crystal & symmetry & theory & remark & total magnetic moment [μB/formula unit] \\
\hline
Nb2WVS8 & Cmmm & AM05 & another spin order may be lower & 1.31 \\
LuZr2N & P3m1 & r²SCAN+rVV10 & - & 0.27 \\
tetragonal Sc₂Hf₃Ti₇N₁₂ & P4/mmm, no. 123 & r2SCAN meta-GGA & - & 0.00 \\
orthorhombic LiAuS & Cmme, no. 67 & HSE06+D3 & - & 0.00 \\
triclinic RuSi₄P₄ & P1, no. 1 & r2SCAN meta-GGA & - & 0.00 \\
hexagonal Hf₂TaB₆ & P6/mmm, no. 191 & r2SCAN meta-GGA & - & 0.00 \\
monoclinic Mn₂Mo₂O₇F₂ & P2/m, no. 10 & r²SCAN+U & - & 0.00 \\
triclinic CuHBS₃O₁₂ & P-1, no. 2 & r²SCAN+U & - & 0.00 \\
cubic RhPdIn₂ & Fm-3m, no. 225 & r2SCAN meta-GGA & - & 0.00 \\
monoclinic Mg₂TaMoO₆ & P2₁/m, no. 11 & r²SCAN+U & - & 0.00 \\
tetragonal K₂LiAlAs₂ & P-4m2, no. 115 & r²SCAN+rVV10 & - & 0.00 \\
tetragonal MgMn₃Te₄ & P-4m2, no. 115 & GGA-PBEsol & - & 0.00 \\